Calculated properties

* Ni$_{2}$Ga$_{2}$Ge [P$\bar{3}$m1, No. 164]: DFT (PBEsol) resistivity at 300 K 10.7 μΩ cm
* AlB2-type niobium diboride, -1% uniaxial strain along [11-20]: DFT (PBEsol) resistivity at 300 K 8.4 μΩ cm [experiment: unstrained NbB2 (hexagonal, P6/mmm): resistivity 32 μΩ cm]
* AlB2-type titanium diboride [P6/mmm, No. 191], -1.5% biaxial strain in the (0001) plane: DFT (PBEsol) resistivity at 300 K 5.4 μΩ cm [experiment: unstrained TiB2 (P6/mmm): resistivity 9 μΩ cm (298 K, probably sintered sample)]
* WMoCSi [P3m1, No. 156]: DFT (PBEsol) resistivity at 300 K 20.3 μΩ cm
* rock-salt ZrC [Fm-3m], +2.25% biaxial strain in the (001) plane, other dimensions held: r2SCAN meta-GGA resistivity at 300 K 23.0 μΩ cm [experiment: unstrained ZrC (Fm-3m): resistivity 68 μΩ cm]
* W$_{2}$VN$_{3}$ [P$\bar{6}$m2, No. 187], on the lattice of Nb2VN3: DFT (PBEsol) (remark: doubtful) resistivity at 300 K 23.7 μΩ cm
* Ta$_{3}$HfC$_{4}$ [I4/mmm, No. 139]: DFT (PBEsol) resistivity at 300 K 17.0 μΩ cm
* C54 titanium disilicide [Fddd, No. 70], -1.5% uniaxial strain along [010]: DFT (PBEsol) resistivity at 300 K 10.3 μΩ cm [experiment: unstrained TiSi2 (Fddd): resistivity 18 μΩ cm (298 K)]
* CuAl2-type Ta$_{2}$Ni [I4/mcm, No. 140]: r2SCAN meta-GGA resistivity at 300 K 41.0 μΩ cm
* Ti$_{3}$SnC$_{2}$ [P$\bar{3}$m1, No. 164]: DFT (PBEsol) resistivity at 300 K 16.4 μΩ cm
* Sr2PtCuAs2 [P-6m2]: r2SCAN meta-GGA resistivity at 300 K 38.6 μΩ cm
* yttrium disilicide [R$\bar{3}$m, No. 166]: DFT (PBEsol) resistivity at 300 K 14.8 μΩ cm [experiment: YSi2 (phase not stated): resistivity 69 μΩ cm (298 K)]